r2SCAN meta-GGA gives anti-ThCr2Si2-type Gd$_{2}$BiO$_{2}$ a mean vibrational wavenumber of the Gd sublattice of 129 1/cm, a mean vibrational wavenumber of the Bi sublattice of 64 1/cm and a mean vibrational wavenumber of the O sublattice of 419 1/cm. r2SCAN meta-GGA gives KZn2(BO3)Br2 in R32, no. 155 a mean vibrational wavenumber of the K sublattice of 103 1/cm, a mean vibrational wavenumber of the Zn sublattice of 185 1/cm, a mean vibrational wavenumber of the B sublattice of 904 1/cm, a mean vibrational wavenumber of the O sublattice of 511 1/cm and a mean vibrational wavenumber of the Br sublattice of 86 1/cm.